Zr₄InSnC₂ (P6̄m2)
functional: PBEsol with spin–orbit coupling
electron phonon coupling lambda: 0.24
three lowest branches share of lambda: 24 %
superconducting temperature: 0.00 K
superconducting temperature anisotropic: 0.00 K
Sommerfeld coefficient with phonon enhancement: 7.4 mJ/(K² mol of formula units)
states of both spins at Fermi level: 0.32 per eV per atom

Ti₆Ni₇Ga₁₆ (Fm3̄m)
functional: r2SCAN
electron phonon coupling lambda: 0.33
three lowest branches share of lambda: 27 %
superconducting temperature: 0.00 K
superconducting temperature anisotropic: 0.00 K
Sommerfeld coefficient with phonon enhancement: 29 mJ/(K² mol of formula units)
states of both spins at Fermi level: 0.32 per eV per atom

Rh3Zn2Sn (P-3m1)
functional: PBEsol with spin–orbit coupling
electron phonon coupling lambda: 0.07
three lowest branches share of lambda: 32 %
superconducting temperature: 0.00 K
superconducting temperature anisotropic: 0.00 K
Sommerfeld coefficient with phonon enhancement: 4.1 mJ/(K² mol of formula units)
states of both spins at Fermi level: 0.27 per eV per atom

LaCu₂Ge₂ (I4/mmm)
functional: r2SCAN
electron phonon coupling lambda: 0.34
three lowest branches share of lambda: 41 %
superconducting temperature: 0.00 K
superconducting temperature anisotropic: 0.00 K
Sommerfeld coefficient with phonon enhancement: 4.5 mJ/(K² mol of formula units)
states of both spins at Fermi level: 0.28 per eV per atom

Hf₄AlAs (I422)
functional: r2SCAN
electron phonon coupling lambda: 0.23
three lowest branches share of lambda: 24 %
superconducting temperature: 0.00 K
superconducting temperature anisotropic: 0.00 K
Sommerfeld coefficient with phonon enhancement: 5.4 mJ/(K² mol of formula units)
states of both spins at Fermi level: 0.31 per eV per atom

Fe₃AlSi₂ (P4/mmm)
functional: r2SCAN
electron phonon coupling lambda: 0.20
three lowest branches share of lambda: 26 %
superconducting temperature: 0.00 K
superconducting temperature anisotropic: 0.00 K
Sommerfeld coefficient with phonon enhancement: 9.7 mJ/(K² mol of formula units)
states of both spins at Fermi level: 0.57 per eV per atom

MnFe5Al6 (Cmmm)
functional: PBEsol
electron phonon coupling lambda (carriers by spin, minority): 0.47
transport electron phonon coupling (carriers by spin, minority): 0.43

C40 TiSi₂
functional: r2SCAN
electron phonon coupling lambda: 0.34
three lowest branches share of lambda: 14 %
superconducting temperature: 0.12 K
superconducting temperature anisotropic: 0.13 K
superconducting temperature by McMillan's formula: 0.14 K
superconducting temperature by Allen and Dynes formula: 0.14 K

Hf₂Ge (I4/mcm)
functional: r2SCAN
electron phonon coupling lambda: 0.31
three lowest branches share of lambda: 16 %
superconducting temperature: 0.00 K
superconducting temperature anisotropic: 0.00 K
Sommerfeld coefficient with phonon enhancement: 3.9 mJ/(K² mol of formula units)
states of both spins at Fermi level: 0.42 per eV per atom

HfAg (P4/nmm)
functional: r2SCAN
electron phonon coupling lambda: 0.27
three lowest branches share of lambda: 47 %
superconducting temperature: 0.00 K
superconducting temperature anisotropic: 0.00 K
Sommerfeld coefficient with phonon enhancement: 3.2 mJ/(K² mol of formula units)
states of both spins at Fermi level: 0.53 per eV per atom

YbPdH₃ (Pm3̄m)
functional: r2SCAN
electron phonon coupling lambda: 0.23
three lowest branches share of lambda: 10 %
superconducting temperature: 0.00 K
superconducting temperature anisotropic: 0.54 K
Sommerfeld coefficient with phonon enhancement: 3.2 mJ/(K² mol of formula units)
states of both spins at Fermi level: 0.22 per eV per atom

TaW7 (P4/mmm)
functional: PBEsol with spin–orbit coupling
electron phonon coupling lambda: 0.19
three lowest branches share of lambda: 14 %
superconducting temperature: 0.00 K
superconducting temperature anisotropic: 0.00 K
Sommerfeld coefficient with phonon enhancement: 7.9 mJ/(K² mol of formula units)
states of both spins at Fermi level: 0.35 per eV per atom